Simulation summary

Q: What does r2SCAN+DMFT at 600 K with a fixed double counting give for LiCo2Ge in No. 225 (double counting: fixed, bands: r2scan, kelvin: 600)?
A: The spectral weight on magnetic ions normalised to the total at the poorer edge of the DMFT energy gap, assigned 0 if there is no gap or a broad band sets it is 0.00 %.

Q: What does DFT (r2SCAN) give for SnGeSe4 in No. 5 (under uniaxial strain of -3% in the [100] direction, other dimensions fixed)?
A: The computed minimum direct band gap is 1.810 eV.

Q: What does r2SCAN shifted to the HSE06 gap give for Ag8GeS6 in Pmn21?
A: The computed E_onset − Eg is 0.07 eV, the direct-transition absorption onset at α = 10 × 10⁴ cm⁻¹ is 2.85 eV, the direct absorption coefficient at 589 nm is 5.8 per μm and the photovoltaic efficiency limit of a 0.5 μm film from direct optical transitions is 30.5 %.

Task: estimate the DFT (r2SCAN) result for Bi3(TeO6)(BO3) in P63.
Answer: r2SCAN electronic dielectric constant 4.75